Simulation summary

| Formula | Space group | Theory | Unit cell volume (Z = 4) [Å³] |
|---|---|---|---|
| Cu2SiO3 | No. 36 | HSE06 | 303.6 |